Within r²SCAN, caesium heptafluoroxenate (CsXeF7) (space group P213) is found to have a field gradient Vzz (Cs) of 1.07 ×10²¹ V/m², a field gradient's asymmetry (Cs) of 0.00, a quadrupole coupling size (Cs) of 0.089 MHz, a highest NQR line (Cs) of 0.019 MHz, a field gradient Vzz (Xe) of -3.24 ×10²¹ V/m² and a field gradient's asymmetry (Xe) of 0.00.

Within r²SCAN, Au8Ca3Sb (space group R3m) is found to have a field gradient Vzz (Sb) of 1.59 ×10²¹ V/m², a field gradient's asymmetry (Sb) of 0.00, a quadrupole coupling size (Sb) of 20.9 MHz and a highest NQR line (Sb) of 6.27 MHz.

C7H7NO3S (space group P-1) was studied in r²SCAN+rVV10, where its field gradient Vzz (N) equals -2.50 ×10²¹ V/m², its field gradient's asymmetry (N) equals 0.10, its quadrupole coupling size (N) equals 1.24 MHz, its highest NQR line (N) equals 0.959 MHz, its field gradient Vzz (S) equals -18.7 ×10²¹ V/m² and its field gradient's asymmetry (S) equals 0.26.

Nb3Se2Te6W (space group Imm2) was studied in r²SCAN+rVV10, where its field gradient Vzz (W) equals -18.9 ×10²¹ V/m², its field gradient's asymmetry (W) equals 0.77, its field gradient Vzz (Se) equals -9.80 ×10²¹ V/m² and its field gradient's asymmetry (Se) equals 0.66.

MnPt5Zn2 (space group I4/mmm) was studied in r²SCAN, where its field gradient Vzz (Zn) equals -1.86 ×10²¹ V/m² and its field gradient's asymmetry (Zn) equals 0.00.

Within r²SCAN, SrAg4In8 (space group I4/mmm) is found to have a field gradient Vzz (Sr) of 0.36 ×10²¹ V/m², a field gradient's asymmetry (Sr) of 0.00, a quadrupole coupling size (Sr) of 2.63 MHz, a highest NQR line (Sr) of 0.438 MHz, a field gradient Vzz (Ag) of -1.44 ×10²¹ V/m² and a field gradient's asymmetry (Ag) of 0.12.

As2HfRh7 (space group I4/mmm) was studied in r²SCAN, where its field gradient Vzz (Hf) equals -2.76 ×10²¹ V/m², its field gradient's asymmetry (Hf) equals 0.00, its quadrupole coupling size (Hf) equals 225 MHz, its highest NQR line (Hf) equals 48.2 MHz, its field gradient Vzz (As) equals 2.60 ×10²¹ V/m² and its field gradient's asymmetry (As) equals 0.00.

ZnCo(HPO3)2·5H2O (space group P-1) was studied in r²SCAN+U, where its field gradient Vzz (Zn) equals 1.96 ×10²¹ V/m², its field gradient's asymmetry (Zn) equals 0.89, its quadrupole coupling size (Zn) equals 5.78 MHz and its highest NQR line (Zn) equals 1.56 MHz.

Within r²SCAN, ZnRuSbO6 (space group P42nm) is found to have a field gradient Vzz (Zn) of 1.12 ×10²¹ V/m², a field gradient's asymmetry (Zn) of 0.38, a quadrupole coupling size (Zn) of 3.29 MHz, a highest NQR line (Zn) of 0.961 MHz, a field gradient Vzz (Ru) of 2.40 ×10²¹ V/m² and a field gradient's asymmetry (Ru) of 0.35.

CsLiS3Th (space group Cmcm) was studied in r²SCAN+rVV10, where its field gradient Vzz (Cs) equals 5.99 ×10²¹ V/m², its field gradient's asymmetry (Cs) equals 0.10, its quadrupole coupling size (Cs) equals 0.496 MHz, its highest NQR line (Cs) equals 0.106 MHz, its field gradient Vzz (Li) equals 0.061 ×10²¹ V/m² and its field gradient's asymmetry (Li) equals 0.94.

MgS6Ta3 (space group P6322) was studied in r²SCAN, where its field gradient Vzz (Mg) equals -0.74 ×10²¹ V/m², its field gradient's asymmetry (Mg) equals 0.00, its quadrupole coupling size (Mg) equals 3.58 MHz, its highest NQR line (Mg) equals 1.07 MHz, its field gradient Vzz (S) equals 2.06 ×10²¹ V/m² and its field gradient's asymmetry (S) equals 0.94.

C2H10GaN (space group C2/c) was studied in r²SCAN+rVV10, where its field gradient Vzz (N) equals -6.61 ×10²¹ V/m², its field gradient's asymmetry (N) equals 0.35, its quadrupole coupling size (N) equals 3.27 MHz, its highest NQR line (N) equals 2.74 MHz, its field gradient Vzz (Ga) equals 18.4 ×10²¹ V/m² and its field gradient's asymmetry (Ga) equals 0.13.

Within r²SCAN, ScZr5Ir6 (space group C2/m) is found to have a field gradient Vzz (Sc) of -1.52 ×10²¹ V/m², a field gradient's asymmetry (Sc) of 0.17, a quadrupole coupling size (Sc) of 8.10 MHz and a highest NQR line (Sc) of 1.73 MHz.

Hf2Mo3Si (space group P63/mmc) was studied in r²SCAN, where its field gradient Vzz (Hf) equals -10.3 ×10²¹ V/m², its field gradient's asymmetry (Hf) equals 0.00, its quadrupole coupling size (Hf) equals 837 MHz, its highest NQR line (Hf) equals 179 MHz, its field gradient Vzz (Mo) equals 5.81 ×10²¹ V/m² and its field gradient's asymmetry (Mo) equals 0.91.

Within r²SCAN, ordered Ta0.5Nb0.5MoB2 (space group Amm2) is found to have a field gradient Vzz (Ta) of 2.81 ×10²¹ V/m², a field gradient's asymmetry (Ta) of 0.93, a quadrupole coupling size (Ta) of 215 MHz, a highest NQR line (Ta) of 41.8 MHz, a field gradient Vzz (Nb) of 0.81 ×10²¹ V/m² and a field gradient's asymmetry (Nb) of 0.04.

RuScZr2 (space group Imm2) was studied in r²SCAN, where its field gradient Vzz (Sc) equals 3.27 ×10²¹ V/m², its field gradient's asymmetry (Sc) equals 0.19, its quadrupole coupling size (Sc) equals 17.4 MHz, its highest NQR line (Sc) equals 3.72 MHz, its field gradient Vzz (Ru) equals -6.19 ×10²¹ V/m² and its field gradient's asymmetry (Ru) equals 0.62.